According to DFT (r2SCAN), a neutral V_Sr center in SrBi2Ta2O9 (strontium bismuth tantalum oxide) (Aea2) (Sr-rich conditions) (remark: Another defect let the crystal relax to a form that is 5 meV per atom lower, so the crystal is unstable at 0 K) has a unrelaxed formation energy of 10.54 eV and a change of net moment of 2 μB.
According to r2SCAN+rVV10, a neutral As vacancy in GeAsTe3 (P-31m) (As-rich) has a unrelaxed formation energy of 1.41 eV.